Formula, Symmetry, Theory, Remark, Result, measured
monoclinic Rb3AlSe3, C2/m, r2SCAN+rVV10, -, energy above hull 0.0 meV/atom; cohesive energy 3.44 eV/atom; density 3.58 g/cm³, -
monoclinic Ca2EuRuO6, Pc, r²SCAN, -, energy above hull 2 meV/atom; cohesive energy 5.52 eV/atom; density 5.54 g/cm³, -
rhombohedral RbZn2In2F7, R32, r²SCAN, -, energy above hull 107 meV/atom; cohesive energy 3.57 eV/atom; density 4.07 g/cm³, -
Ra2PmRuO6, Fm-3m, r²SCAN, 4f levels left out, energy above hull 0.0 meV/atom; density 8.42 g/cm³; net moment without 4f moments 0.00 μB per formula unit; formation energy with spin-orbit coupling -2.608 eV/atom, -
tetragonal TlAgFeBr4, I-4, r2SCAN+U+rVV10, -, energy above hull 122 meV/atom; density 4.97 g/cm³; formation energy with spin-orbit coupling -0.622 eV/atom, -
Cs2Ag2MgBr6, R-3m, r2SCAN+rVV10, -, energy above hull 74 meV/atom; cohesive energy 3.02 eV/atom; density 4.48 g/cm³, -
CaZrS3, Pnma, r²SCAN, -, energy above hull 41 meV/atom; cohesive energy 5.35 eV/atom; density 3.62 g/cm³, -
monoclinic SiSeBr, P2/m, r2SCAN+rVV10, -, energy above hull 25 meV/atom; cohesive energy 3.60 eV/atom; density 3.61 g/cm³, -
orthorhombic C4H3KO4, Pbcm, r2SCAN+rVV10, -, energy above hull 183 meV/atom; cohesive energy 5.10 eV/atom; density 1.90 g/cm³, -
monoclinic Sn2SBrCl, P2/c, r2SCAN+rVV10, -, energy above hull 78 meV/atom; cohesive energy 3.31 eV/atom; density 4.27 g/cm³; formation energy with spin-orbit coupling -0.743 eV/atom, -
monoclinic AgAsS2, P21/c, r2SCAN+rVV10, -, energy above hull 82 meV/atom; cohesive energy 3.19 eV/atom; density 4.39 g/cm³, "AgAsS2 (smithite, C2/c): density = 4.88 g/cm³ (directly measured on mineral)"
triclinic CoSc6I10, P-1, r2SCAN+rVV10, -, energy above hull 10 meV/atom; cohesive energy 3.87 eV/atom; density 4.87 g/cm³; formation energy with spin-orbit coupling -1.217 eV/atom, -